Mn2STe (P-6m2); PBE; volume of the conventional unit cell: 78.36 Å³; number of formula units Z: 1; volume per atom: 19.59 Å³
Mg3Zn4Se7 (R3m); r²SCAN; cell volume V (hexagonal axes, Z = 3): 1016 Å³
aluminum orthoniobate (F-43m); PBEsol; volume of the unit cell (24 atoms): 568.0 Å³
ordered Ga0.2Al0.8P0.8As0.2 (R3m); TM; cell volume (hexagonal axes): 619.3 Å³; number of atoms in the cell: 30